DFT results

DFT-r2SCAN gives Na2PdS2 in Cmc21 a cell volume of 396.5 Å³, a number of atoms in the cell of 20 and a volume per atom of 19.82 Å³.